Computed values

Calculations on zinc-blende magnesium selenide with the relaxation of a second structure type (r2SCAN+rVV10) yield an E_g(rock salt) − E_g(starting phase) at the DFT level of -0.84 eV and a ΔV/V for the transformation to the NaCl-type structure of -22.1 %.